## double perovskite Ba2YBiO6 [#225]
r²SCAN results
W_adh with Al(001) (DFT, r²SCAN): 0.96 J m-2